At the PBEsol+DMFT level, FeRu3Ga2 (space group Amm2, No. 38) shows a largest persistent d-electron local moment in the paramagnet of 2.329 Bohr magnetons and a maximum instantaneous local moment of a d shell of 2.645 Bohr magnetons.

At the PBEsol+DMFT level, WPd2Ag (space group P4/mmm, No. 123) (under 16 GPa) shows a largest persistent d-electron local moment in the paramagnet of 0.027 Bohr magnetons, a maximum instantaneous local moment of a d shell of 0.769 Bohr magnetons and a ratio of the quasiparticle effective mass to the band mass of 1.018.

According to PBEsol+DMFT, Ta2Fe3Co (space group P63/mmc) has a largest persistent d-electron local moment in the paramagnet of 0.588 Bohr magnetons, a maximum instantaneous local moment of a d shell of 1.877 Bohr magnetons and a ratio of the quasiparticle effective mass to the band mass of 1.600.

At the PBEsol+DMFT level, Ba2LaRuO6 (space group P-1, No. 2) (remark: not the ground state) shows a largest persistent d-electron local moment in the paramagnet of 2.406 Bohr magnetons and a maximum instantaneous local moment of a d shell of 2.716 Bohr magnetons.